DFT results

TiZr5N5 in C2/m by r2SCAN meta-GGA -> mean Ti-site bond distance (CN = 6) 2.228 angstrom